Simulation summary

r²SCAN with independent particles and HSE06's gap gives orthorhombic CaNb2O4 (Pbcm) a spread of the onset of absorption between polarisations of 0.37 eV, an electronic permittivity by independent particles of 7.49, a limiting solar efficiency of a film 500 nm thick of 13.2 % and an absorption coefficient at 589 nm of 0.00 per μm. r²SCAN with independent particles and r²SCANh's gap gives triclinic Ag2HgGeTeS3 (P1) (gap: own, wavelength: 2000, thickness: 500) a spread of the onset of absorption between polarisations of 0.23 eV, an absorption coefficient at 2000 nm of 0.00 per μm, a limiting solar efficiency of a film 500 nm thick of 30.6 % and an electronic permittivity by independent particles of 7.82. r²SCAN with independent particles and G0W0's gap gives half-Heusler NbRuSb (gap: G0W0, wavelength: 589, thickness: 50) a spread of the onset of absorption between polarisations of 0.00 eV, an absorption coefficient at 589 nm of 76.52 per μm, a limiting solar efficiency of a film 50 nm thick of 4.76 % and an electronic permittivity by independent particles of 20.38.